Within r²SCAN+rVV10, a cubic ZnSe(110)/cubic GaP(110) junction is found to have a valence offset (film less substrate) of -0.37 eV.
the BN₂V (101̄0) surface (P6₃mc, No. 186) was studied in r2SCAN, where its work function equals 3.73 eV.
Within r²SCAN+rVV10 with HSE06 band edges, a F_Se center in Ag₂In₂Se₃Te (C2, No. 5) (4c site at fractional coordinates (0.25, 0.27, 0.74), growth optimized for forming this defect) is found to have a formation energy with Fermi level in mid gap of 1.12 eV.
Within r²SCAN with HSE06 band edges, a Vac_O center in BO₃PSr₃ (P6₃/mmc, No. 194) is found to have a unpaired electrons (charge +2) of 0.00, a unpaired electrons (charge +1) of 1 and a unpaired electrons (charge 0) of 0.00.
CsRbLi2Te2 (P4mm) (on the lattice of CsRbLi2Se2) was studied in SG4, where its lowest optical phonon at the zone centre (negative if imaginary) equals 56.99 cm⁻¹, its mean electronic relative permittivity equals 5.297, its long-wavelength refractive index (mean over directions) equals 2.301 and its birefringence (extraordinary less ordinary index) equals -0.106.
Si₁₃Zr₂₀ (P2/m, No. 10) was studied in r2SCAN, where its states at the Fermi level per eV per atom of its element (Zr 4d) equals 0.66 and its states at the Fermi level per eV per atom of its element (Si 3p) equals 0.093.
Ta4Cr9 (R-3m) was studied in r2SCAN, where its states at Fermi level with spin-orbit coupling equals 0.67 per eV per atom and its cohesive energy with spin-orbit coupling equals 4.58 eV/atom.
The (001) surface of CePtZn (Pnma) (ending in Ce over Pt) was studied in r2SCAN, where its moment within spheres of topmost atoms (Ce) equals 1.11 μB.
AsLaRh₂Sn (P4/nmm, No. 129) was studied in r2SCAN, where its plasma frequency equals 3.45 eV, its rms Fermi velocity equals 4.70 ×10⁵ m/s, its resistivity times mean free path equals 20.7 ×10⁻¹⁶ Ω m², its lowest plasma frequency equals 2.91 eV, its highest plasma frequency equals 3.69 eV and its resistivity times mean free path along best axis equals 17.5 ×10⁻¹⁶ Ω m².
CoPt₆Rh₂ (Fmmm, No. 69) was studied in r2SCAN, where its states at the Fermi level per eV per atom of its element (Co 3d) equals 0.63, its states at the Fermi level per eV per atom of its element (Rh 4d) equals 1.40 and its states at the Fermi level per eV per atom of its element (Pt 5d) equals 0.78.
A Vac_F center in Ruddlesden-Popper F₇K₃Zn₂ (site 2b, x/a = 0, y/b = 0, z/c = 0.5) was studied in HSE06, where its transition level above valence band (+1/-1) equals 4.93 eV and its transition level below conduction band (+1/-1) equals 1.69 eV.
ordered Zr₀.₂₅Ti₀.₇₅S₂ (R3̄m, No. 166) was studied in r²SCAN+D3(BJ), where its calculated band gap equals 0.31 eV.